Calculated properties

r²SCAN predicts that orthorhombic Ti5VGa6 [No. 71] has a density of states at the Fermi level of 0.47 per eV per atom.
r2SCAN+SOC gives rhombohedral PdPt2Bi2 [No. 166] ((0001)-plane biaxial strain: +2%, cell clamped out of plane) an electronic density of states near the Fermi level (within about 0.2 eV) of 0.470 states/eV per atom, an E_strain of 13.09 meV per atom and a direction-averaged in-plane stress σ_ip (positive for tension) of 4.650 GPa.
r2SCAN+DMFT at 600 K with a fixed double counting, paramagnetic gives tetragonal Ti8Co2ZnC8 [No. 139] (double counting: fixed, bands: r2scan, kelvin: 600) a paramagnetic DMFT band gap of 0.0 eV, an effective mass enhancement from dynamical mean-field theory of 1.49, a γ per formula unit (DMFT) of 20.9 mJ/(mol K²), a maximum persistent local moment μ_loc (one Cartesian component, paramagnetic DMFT) of 0.43 μ_B and a largest instantaneous local magnetic moment along one axis from DMFT of 1.49 μ_B.
r2SCAN+rVV10 predicts that Sr4NpN4 [C2/m] has a heat of formation of -1.10 eV atom⁻¹.
r2SCAN+rVV10 with HSE06 band edges gives Fm-3m Ir(110) on P63mc AlN(11-20) (remark: this method failed a lab check: a barrier's change between two metals on one substrate) a Φ_Bn of 3.14 eV and a Φ_Bp of 2.51 eV.
r2SCAN+rVV10 gives tetragonal Ra2AmS6 [No. 137] a heat of formation of -1.64 eV atom⁻¹.
r²SCAN gives rhombohedral LaY2Pt9 [No. 166] an elastic shear modulus of 63.1 GPa, a modulus of elasticity in tension of 170 GPa, a Poisson's ratio ν of 0.35, a mass density of 15.4 g/cm3, a bulk modulus of 185 GPa and an A_U of 0.49.
GGA-PBEsol gives orthorhombic CoPt [No. 51] (remark: not the ground state) a B_0 of 247 GPa.
r²SCAN gives monoclinic Ca2Ir2Al [No. 15] a real dielectric function ε_1(633 nm) of 2.4 and an absorptive part ε_2 of the complex permittivity for 633 nm light of 16.
r²SCAN gives tetragonal K2CuP2O7 [No. 113] a first-neighbor distance r(P–O) of 1.49 Å, a first-neighbor distance r(Cu–O) of 1.93 Å and a first-neighbor distance r(K–O) of 2.67 Å.
r²SCAN predicts that tetragonal BaCu2Sn2 [No. 139] has a Ba 5p PDOS per atom integrated over occupied states of 6.0, an E_F-referenced center of mass of the occupied Ba 5p partial DOS of -13.44 eV, a Cu 3d PDOS per atom integrated over occupied states of 9.8, an E_F-referenced center of mass of the occupied Cu 3d partial DOS of -3.01 eV, a Sn 5s PDOS per atom integrated over occupied states of 1.6 and an E_F-referenced center of mass of the occupied Sn 5s partial DOS of -7.32 eV.
r²SCAN predicts that the 193Ir Mössbauer spectrum of Ti2Fe2IrPtGa2 [P-4m2] has an isomeric shift of iridium referred to Ir metal of 0.67 mm/s.
the RPA on formation and cohesion (on r2SCAN's orbitals) predicts that orthorhombic Sr2Nb2O7 [No. 63] has a cohesive energy E_coh from ACFDT-RPA of 6.24 eV atom⁻¹ and a formation energy in the random phase approximation of -3.13 eV atom⁻¹.
r²SCAN gives a rhombohedral TiNiGe(01-15) slab [No. 160] (spin-restricted) a specific surface energy of 2.17 J/m^2.
r²SCAN gives LaMgCuGa [F-43m] a Ga 4s PDOS per atom integrated over occupied states of 1.3, an E_F-referenced center of mass of the occupied Ga 4s partial DOS of -6.11 eV, a Ga 4p PDOS per atom integrated over occupied states of 2.5 and an E_F-referenced center of mass of the occupied Ga 4p partial DOS of -1.97 eV.
r²SCAN predicts that cubic Zn3BeSe4 [No. 215] has a clamped-ion permittivity ε_∞ computed with the r2SCAN functional of 6.17.